β-trilithium antimonide by optPBE-vdW => cell volume V (Z = 4) 283.4 Å³
YSc$_2$Al$_3$N$_6$ (Cm, #8) by MACE-MPA-0 (machine-learned potential) => cell volume V (24 atoms) 269.5 Å³
K2H2TeS (Cm) by PBEsol => cell volume V 288.4 Å³, number of formula units Z 2
CrMoO$_6$ (P4mm, #99) by PET-OMAD-S (machine-learned potential) => cell volume V 108.8 Å³, number of formula units Z 1
Fe3PtB4 (Imm2) by PBEsol => cell volume V (Z = 2) 136.0 Å³
Zn$_3$Mn$_5$O$_8$ (R$\bar{3}$m, #166) by r2SCAN+U => cell volume V (hexagonal axes) 504.5 Å³, number of formula units Z 3
CsCl-type CoSi (Pm-3m) by SevenNet-0 (machine-learned potential) => cell volume V 21.56 Å³, number of atoms in the cell 2, volume per atom 10.78 Å³
NaSi2P3 (Cc) by r2SCAN+rVV10 => cell volume V 479.3 Å³, number of formula units Z 4